Simulation summary

N3ScY2 (P-3m1), scandium interstitial (Sc(i)), at the allowed chemical potentials that minimize its formation energy; r2SCAN with HSE06 band edges (remark: further charges may be stable); defect formation energy of the 0 charge state for EF at the valence band edge 3.50 eV
C8H24Cl2CuN4O8 (P-1); r2SCAN+rVV10; saturation magnetisation μ_0M_s 0.029 T
Cu2CdSiTe4 (001) grown on Sb2Se3 (100); r2SCAN+rVV10; work per unit area to separate the interface into two free surfaces 0.291 J/m^2; shortest distance across the interface 2.39 Å; potential step due to the interface dipole 0.299 eV
AlAuCaLi (Cmc21), lattice parameters set to CaMgAuAl values; HSE06 hybrid DFT; calculated band gap Eg 0.00 eV
ZrRhP (Pnma); r2SCAN meta-GGA; CIELAB lightness 77; colour parameter a* 3; b* (CIELAB color) 2; C* (CIELAB color) 3
half-Heusler BiLaPd, temp. 300 K; r2SCAN+rVV10; κ_lat 3.1 W m⁻¹ K⁻¹; isotopically pure lattice thermal conductivity 3.1 W m⁻¹ K⁻¹; phonon thermal conductivity for a grain size of 100 nm 2.3 W m⁻¹ K⁻¹; phonon thermal diffusivity 2.1 mm²/s; volumetric specific heat at constant volume 1.49 MJ/(m³ K); heat-capacity-weighted anharmonic phonon linewidth as a percentage of frequency 1.2
CaGa3LaS7 (P21), gallium-site magnesium (MgGa), 2a (0.51, 0.15, 0.76), allowed μi giving the lowest defect ΔHf; r2SCAN with HSE06 band edges; ΔHf (EF = E_VBM + Eg/2) 0.60 eV
In2TaNbO8 (P2), -1.2% biaxial strain in the (010) plane; HSE06@PBE; calculated direct gap Eg,dir 5.529 eV